DFT results

compound; space group; system; functional; result
triclinic Zn₂Hf₃Ta₂O₁₃; P1; -; HSE06; calculated band gap 5.01 eV
cubic TiWRuNi; F-43m; -; PBEsol; E_form -0.09 eV atom⁻¹
orthorhombic CsNbMoO₆; Ima2; -; r²SCAN; high-frequency dielectric constant ε∞ (r2SCAN) 4.71
monoclinic Na₃InThO₅; Cm; compare: mixture; LDA against the same mixture; LDA energy relative to the mixture of competing phases 64 meV atom⁻¹
YMnPt; Pnma; no spin; r²SCAN; "crystal density 10.02 g/cm^3; cohesive energy 4.67 eV atom⁻¹; N(EF) 1.061 per eV per atom"
orthorhombic CuAgO; Cmme; -; r²SCAN; cell volume per atom 15.2 A^3/atom
trigonal CaGe₂Cl₄; P-3m1; -; r²SCAN; calculated band gap 0.58 eV
monoclinic PtCo₃SiGe₃; Pm; -; MACE-MPA-0 (machine-learned potential); lowest ω_opt(Γ) (< 0 if imaginary) 95.78 cm^-1